cubic hafnium orthosilicate (HfSiO₄) (space group No. 216) by PBEsol → unit cell volume (Z = 4) 551.4 Å³
ScHF2 (space group P4/mmm) by PBEsol → unit cell volume (4 atoms) 62.30 Å³
tetragonal MgCu₆Zn (space group No. 123) by PBEsol → volume of the unit cell 98.62 Å³, number of formula units Z 1
monoclinic InAl₃AsBi₃ (space group No. 8) by PET-OMat-S (machine-learned potential) → unit cell volume 515.3 Å³, number of formula units Z 2, volume per atom 32.21 Å³
rhombohedral CsCl₃ (space group No. 166) by HSE06 → unit-cell volume (hexagonal axes) 602.5 Å³, number of formula units Z 3, volume per atom 50.21 Å³
Cd4ZnO5 (space group R3m) by r2SCAN → volume of the unit cell (hexagonal axes, 30 atoms) 460.2 Å³
monoclinic ScHfFeGe₂ (space group No. 12) by r2SCAN → cell volume V (20 atoms) 330.4 Å³, volume per atom 16.52 Å³
cubic copper (Cu) (space group No. 225) by PBEsol → cell volume V 45.42 Å³, number of atoms in the cell 4
rhombohedral Lu₃AlTe₆ (space group No. 148) by SG4 → unit cell volume (hexagonal axes) 879.8 Å³, number of formula units Z 3, volume per atom 29.33 Å³
monoclinic GaAl₅P₄Sb₂ (space group No. 8) by PET-OMAD-S+D3(BJ) (machine-learned potential) → unit cell volume (24 atoms) 534.2 Å³, volume per atom 22.26 Å³
orthorhombic ScHfCu₁₀ (space group No. 47) by r2SCAN → volume of the unit cell 162.7 Å³, number of atoms in the cell 12, volume per atom 13.56 Å³
AgCuCl2 (space group P3m1) by PBE → cell volume V (Z = 1) 92.84 Å³, volume per atom 23.21 Å³
Na3Pu3SnSe8 (space group R-3m) by r2SCAN+rVV10 → unit cell volume (hexagonal axes, 45 atoms) 1233 Å³
monoclinic CdHg₂Te₃ (space group No. 5) by PET-OMAD-S+D3(BJ) (machine-learned potential) → unit cell volume 333.4 Å³, number of formula units Z 2
Zr2TiGeO8 (space group P2) by r2SCAN → unit cell volume 133.0 Å³, number of formula units Z 1
hexagonal MoGaB (space group No. 187) by r2SCAN → cell volume (Z = 2) 76.80 Å³, volume per atom 12.80 Å³
trigonal Rh₃NiGa₂ (space group No. 164) by BEEF-vdW → unit cell volume (6 atoms) 82.19 Å³, volume per atom 13.70 Å³
orthorhombic ZrSnS₃ (space group No. 62) by r2SCAN0 → cell volume (20 atoms) 501.4 Å³, volume per atom 25.07 Å³
tetragonal SrAlPd₂Ga (space group No. 119) by PET-OMAD-S (machine-learned potential) → unit cell volume (10 atoms) 196.7 Å³
InGaAlSb3 (space group P3m1) by MACE-MPA-0 (machine-learned potential) → cell volume (6 atoms) 190.9 Å³, volume per atom 31.82 Å³
zinc-blende gallium(III) phosphide (space group No. 216) by MACE-MPA-0 (machine-learned potential) → cell volume V 167.1 Å³, number of formula units Z 4, volume per atom 20.88 Å³
hexagonal CaAuBi (space group No. 194) by WC → conventional cell volume 159.4 Å³, number of formula units Z 2
AgI (space group F-43m) by r2SCAN → conventional cell volume 284.4 Å³, number of atoms in the cell 8
monoclinic NaIn₂GaBr₄ (space group No. 10) by LDA → unit cell volume 231.2 Å³, number of formula units Z 1
wurtzite AlP (space group P63mc) by PBEsol → unit-cell volume 81.72 Å³, number of atoms in the cell 4
rhombohedral CaCd(CO₃)₂ (space group No. 148) by r2SCAN → unit cell volume (hexagonal axes) 356.1 Å³, number of formula units Z 3
tetragonal Tl₂TeBr₆ (space group No. 128) by r2SCAN → volume of the conventional unit cell 610.9 Å³, number of formula units Z 2
tetragonal La₂NiP₂ (space group No. 139) by HSE12 → cell volume 249.5 Å³, number of atoms in the cell 10
Na2WO4 (space group Fd-3m) by CHGNet 0.3.0 (machine-learned potential) → cell volume V (56 atoms) 802.4 Å³, volume per atom 14.33 Å³
Sc3VC2P2 (space group P-3m1) by HSE06 → unit cell volume (16 atoms) 225.5 Å³
Ru2VGe (space group Fm-3m) by optB88-vdW → volume of the unit cell 218.7 Å³, number of atoms in the cell 16
monoclinic Mg₃Lu₂ScN₃O₃ (space group No. 12) by HSE06 → unit cell volume 275.2 Å³, number of formula units Z 2